Task: estimate the HISS result for AgAuPd2 [P2/m].
Answer: cell volume (Z = 1) 64.74 Å³ and volume per atom 16.19 Å³

Q: What does r²SCAN give for PdAg [Fddd]?
A: The cell volume is 256.0 Å³, the number of atoms in the cell is 16 and the volume per atom is 16.00 Å³.

Task: estimate the PET-OMat-S (machine-learned potential) result for Co3Cu [C2/m].
Answer: cell volume 88.74 Å³ and number of formula units Z 2

Task: estimate the PBE+U result for Ba2Mn2O6Sr [I4/mmm].
Answer: cell volume 334.4 Å³, number of atoms in the cell 22 and volume per atom 15.20 Å³

Q: What does r2SCAN+rVV10 give for ScTe2Y [R3m]?
A: The cell volume (hexagonal axes) is 324.7 Å³ and the number of atoms in the cell is 12.

Task: estimate the r2SCAN+rVV10 result for AsCuZn [F-43m].
Answer: cell volume 196.6 Å³, number of formula units Z 4 and volume per atom 16.38 Å³

Task: estimate the HISS result for HfRhSn [Pnma].
Answer: cell volume 226.2 Å³ and number of formula units Z 4

Q: What does MACE-MPA-0+D3(BJ) (machine-learned potential) give for BaSrCa2As2O [I4mm]?
A: The cell volume is 353.2 Å³ and the number of formula units Z is 2.

Task: estimate the PBEsol result for CaCuPd [Imma].
Answer: cell volume 207.1 Å³ and number of formula units Z 4

Task: estimate the r²SCAN result for Os2W [Cmcm].
Answer: cell volume (Z = 4) 175.8 Å³ and volume per atom 14.65 Å³

Task: estimate the r²SCAN result for Rb2Sb4O11 [C2/m].
Answer: cell volume 1076 Å³, number of formula units Z 4 and volume per atom 15.82 Å³

Q: What does MACE-MPA-0 (machine-learned potential) give for zinc blende CSn [F-43m]?
A: The cell volume is 128.5 Å³ and the number of formula units Z is 4.